Calculated properties

* C9H14ClNO6 (space group C2/c, no. 15): r2SCAN+rVV10 per-atom electron population of the occupied C(2p) states 2.5, C 2p-band center vs. VBM (occupied states) -4.77 eV, per-atom electron population of the occupied H(1s) states 0.5, H 1s-band center vs. VBM (occupied states) -5.46 eV, per-atom electron population of the occupied O(2p) states 4.8, O 2p-band center vs. VBM (occupied states) -3.42 eV
* NaPdPSe4 (space group I4/mcm): r2SCAN+rVV10 formation energy relative to the convex hull 15 meV per atom, cohesive energy 3.36 eV/atom, density 4.35 g/cc